## TlAuS2 (space group P4/mbm, No. 127)
r²SCAN+rVV10 results
asymmetry parameter η of the Tl EFG tensor: 0.00
EFG V_zz (S): -14.5 ×10²¹ V/m²
asymmetry parameter η of the S EFG tensor: 0.24
modulus of the sulfur nuclear quadrupole coupling e²Qq/h: 24.4 MHz
highest S NQR frequency: 12.3 MHz